tetragonal SnIr2Si2 (I4/mmm) by RPBE (remark: on (001)) => zero-charge potential calculated with the RPBE functional -0.67 V, electrochemical double layer capacitance per unit area at the RPBE level 15.9 μF/cm²